Computed values

When magnesium iron fluoride (MgFeF$_4$) (Cmmm) is calculated with MACE-MPA-0 (machine-learned potential), the cell volume V is 147.2 Å³ and the number of atoms in the cell is 12.
When Hf2ZrAlN (Cmc21) is calculated with HSE06, the cell volume V (Z = 4) is 338.2 Å³.
We ran PET-OMat-S+D3(BJ) (machine-learned potential) on B3 aluminium antimonide and found that its cell volume V (Z = 4) is 233.1 Å³ and its volume per atom is 29.13 Å³.
When AlAs$_5$BGa$_3$ (R3m) is calculated with PBEsol, the cell volume V (hexagonal axes) is 627.7 Å³ and the number of formula units Z is 3.
We ran r2SCAN on dipotassium hexafluorotitanate (K$_2$TiF$_6$) (P$\bar{3}$m1) and found that its cell volume V is 129.0 Å³ and its number of formula units Z is 1.
When lithium magnesium nitride (Li$_4$MgN$_2$) (I4$_1$/amd) is calculated with r2SCAN, the cell volume V (28 atoms) is 308.0 Å³.
We ran r2SCAN on sodium palladium hydride (Na$_3$PdH$_7$) (R$\bar{3}$m) and found that its cell volume V (hexagonal axes) is 366.3 Å³ and its number of formula units Z is 3.
When caesium iodate (CsIO$_3$) (Pmn2$_1$) is calculated with HSE06, the cell volume V (Z = 2) is 213.2 Å³.
We ran HSE06 on radium thorium oxide (Ra$_2$ThO$_4$) (Pbca) and found that its cell volume V is 583.5 Å³ and its number of atoms in the cell is 28.
When bcc titanium is calculated with r2SCAN, the cell volume V (2 atoms) is 34.41 Å³.
When SrZnInAl$_2$ intermetallic (Imm2) is calculated with HSE06, the cell volume V is 228.3 Å³ and the number of atoms in the cell is 10.
We ran PBEsol on magnesium nickel phosphide (MgNiP) (P4/nmm) and found that its cell volume V (Z = 2) is 83.29 Å³.
We ran SevenNet-l3i5+D3(BJ) (machine-learned potential) on C$_2$O$_6$SrZn (R$\bar{3}$) and found that its cell volume V (hexagonal axes) is 353.2 Å³ and its number of formula units Z is 3.
We ran r2SCAN on nickel germanide (Ni$_5$Ge$_3$) (I4/mmm) and found that its cell volume V (16 atoms) is 188.3 Å³.
We ran r2SCAN on titanium niobium telluride (TiNb$_3$Te$_6$) (P6$_3$22) and found that its cell volume V (Z = 2) is 512.6 Å³.
We ran rigid-ion Morse (force field) on SnO2 (C2/c) and found that its cell volume V is 402.5 Å³ and its number of atoms in the cell is 24.
We ran r2SCAN on CaRh2B2N (I4/mmm) and found that its cell volume V is 144.4 Å³ and its number of atoms in the cell is 12.
When Be$_2$Ta intermetallic (P6/mmm) is calculated with LDA, the cell volume V is 32.94 Å³ and the number of formula units Z is 1.
We ran PBEsol on ZrPd$_2$Ga intermetallic (P6$_3$/mmc) and found that its cell volume V is 133.7 Å³ and its number of formula units Z is 2.
We ran r2SCAN on CsNaCa$_2$Bi$_2$ intermetallic (P$\bar{3}$m1) and found that its cell volume V is 241.3 Å³ and its number of atoms in the cell is 6.
We ran r2SCANh on Br$_2$INa (R$\bar{3}$m) and found that its cell volume V (hexagonal axes, 12 atoms) is 445.1 Å³.
We ran PBE on Zn2HfGeO6 (R3) and found that its cell volume V (hexagonal axes, 30 atoms) is 325.9 Å³.
We ran SevenNet-l3i5+D3(BJ) (machine-learned potential) on Ba4SrAu2O8 (I4/mmm) and found that its cell volume V (30 atoms) is 516.2 Å³ and its volume per atom is 17.21 Å³.
When magnesium nickel oxide (Mg$_2$NiO$_3$) (P$\bar{3}$m1) is calculated with r2SCAN+U, the cell volume V is 55.44 Å³ and the number of formula units Z is 1.